First-principles data

Compound; Space group; Case; Functional; Remark; Result
LaAuOSe; P4/nmm; -; LDA; -; average volume per atom 18.4 Å3/atom
TiIr4Zn3; I4/mmm; -; r2SCAN; -; ρ × λ (worst axis) 12.1 ×10⁻¹⁶ Ω m²
LuAu2; I4/mmm; -; r2SCAN; -; "average vibrational frequency of the lutetium atoms 110 cm⁻¹; average vibrational frequency of the gold atoms 81 cm⁻¹"
ZnAlAsSe; R3m; missing Se atom, in the growth that favours it most; r2SCAN with HSE06 band edges; further charges may be stable; E_form (E_F at midgap) 2.36 eV
Y4Pt3Ga; Pmm2; -2% biaxial strain in the (001) plane; PBEsol; -; computed band gap E_g 0.00 eV
hexagonal WO3; P6/mmm; holes in the valence band; HSE06 with spin–orbit coupling; -; "S (900 K, doping 1e+18 cm⁻³) 813 μV K⁻¹; S (900 K, doping 1e+19 cm⁻³) 615 μV K⁻¹; S (900 K, doping 1e+20 cm⁻³) 417 μV K⁻¹; S (900 K, doping 1e+21 cm⁻³) 219 μV K⁻¹"
ZnCu3Sn3SiP8; C2; -; PET-MAD-S 1.6 (machine-learned potential); -; "shear sound speed (polycrystalline) 2.473 km s⁻¹; θ_D from the mean sound velocity 301.7 K"
Cu2ZnSe2S; Cmc21; -; r2SCAN; -; incompressibility 75 GPa
LiIn2AsTe2; I-4m2; -; PBEsol+D3; -; formation enthalpy -0.45 eV per atom
Cu3TaTe4; P-43m; -; DD-r2SCANH with spin-orbit coupling; -; computed band gap E_g 1.70 eV
InAl3As4; I-42m; -; WC; -; computed band gap E_g 1.21 eV
GeIn4STe6; P-3m1; -3% biaxial strain in the (0001) plane; WC; -; computed band gap E_g 0.00 eV